DFT results

Within PET-MAD-S 1.6 (machine-learned potential), Pd3Cd (Pm-3m) (remark: without LO-TO splitting) is found to have a top zone-centre optical mode of 203 cm-1.